Calculated properties

Within HSE06+D3, PbBeF4 [P21] is found to have a M_tot of 0.00 μB per formula unit.